CaFeF6 (calcium iron fluoride) (#132) by r2SCAN+U -> unit cell volume 194.2 Å³, number of formula units Z 2
Sc3Ge2N3O4 (#119) by DFT-PBEsol -> volume of the conventional unit cell 252.4 Å³, number of formula units Z 2
NaCa2LaS4 (I4/mmm) by HSEsol -> unit-cell volume (Z = 2) 375.4 Å³
SnZn2SiSb4 (#82) by DFT-HSE06 -> unit-cell volume 473.1 Å³, number of formula units Z 2